BaCuZnF7 (space group P21/c)
functional: r2SCAN meta-GGA
net moment: 0.00 μB/formula unit

orthorhombic SrFeO₂ (space group Cmcm)
functional: SCAN+rVV10
remark: other calculations of this phase find no net moment
magnetic moment: 4.00 μB/formula unit

tetragonal VFe₄Al₃ (space group P4/mmm)
functional: r2SCAN meta-GGA
magnetic moment per formula unit: 0.00 μB

hexagonal Y₅Pb₃ (space group P6₃/mcm)
functional: LAK
magnetic moment: 0.00 μB per formula unit

cubic VMnAs (space group F4̄3m)
functional: r2SCAN meta-GGA
magnetic moment per formula unit: 0.97 μB

FeHf15N8 (space group Imm2)
functional: r2SCAN meta-GGA
total magnetic moment per formula unit: 0.00 μB

monoclinic KSrPuO₄ (space group Cm)
functional: r2SCAN meta-GGA
net moment: 0.00 μB/formula unit

monoclinic NiPdCl₄ (space group P2/m)
functional: r2SCAN+U
net magnetic moment: 0.00 μB/formula unit